Simulation summary

According to HSE06 hybrid DFT, CaAsP2 (P-1) has a cell volume of 169.7 Å³, a number of formula units Z of 2 and a volume per atom of 21.21 Å³. According to r2SCAN meta-GGA, Hf6CrIn2 (P-62m) has a conventional cell volume (9 atoms) of 192.2 Å³.